First-principles data

compound	space group	method	result
tetragonal Y-Th-Pd compound YThPd6	P4/mmm	r²SCAN	average Bader volume of Y 13.4 Å^3; average Bader volume of Th 18.6 Å^3; average Bader volume of Pd 18.3 Å^3
orthorhombic La-Mg-Ru-Pt compound La2Mg4RuPt	Amm2	r²SCAN	average Bader volume of La 26.4 Å^3; average Bader volume of Mg 12.0 Å^3; average Bader volume of Ru 43.9 Å^3; average Bader volume of Pt 42.7 Å^3